* P63/mmc Ru(0001) on P63/mmc Sr(0001), fit 2: r2SCAN+rVV10 work of separation per unit area 2.40 J m-2, shortest nearest-neighbour distance across the interface 2.82 Å, interfacial contact potential 2.16 eV
* F-43m copper(I) chloride (110) deposited on Ia-3 gadolinium oxide (110): r2SCAN+rVV10 work of separation per unit area 1.16 J m-2, shortest nearest-neighbour distance across the interface 1.84 Å, interfacial dipole 2.81 eV
* monoclinic CoTeO4 in P2/m, temperature: 300 K: r2SCAN+U+rVV10 cubic anharmonic force as a percentage of the harmonic force at classical thermal displacements 13, Γ_4ph as a percentage of Γ_total for heat-carrying phonons 7, percentage contribution of tunneling to thermal conductivity 2
* orthorhombic HoRuB2 in Pnma: r²SCAN (remark: metallic, and in good metals electrons carry most of the heat) B/G ratio 1.67, longitudinal sound velocity 6.04 km/s, shear-wave speed c_s 3.48 km/s, Debye velocity 3.87 km/s, Debye temp. 500 K, amorphous limit of the lattice thermal conductivity 1.4 W m-1 K-1
* orthorhombic FrMgNiF6 in Imma: r2SCAN+U electron effective mass m* 4.70 m_0
* Y3U2Ru4 in I4/mmm: r²SCAN V/N 19.7 Å³ per atom
* R-3 barium hexafluorostannate (11-20) deposited on R3m Sb2TeSe2(0001): r2SCAN+rVV10 work of separation per unit area 0.21 J m-2, shortest nearest-neighbour distance across the interface 3.07 Å
* monoclinic Pd3Pt2In in P2_1/m: r²SCAN intensity reflection coefficient at 450 nm 59 %, intensity reflection coefficient at 550 nm 65 %, intensity reflection coefficient at 633 nm 67 %, intensity reflection coefficient at 650 nm 67 %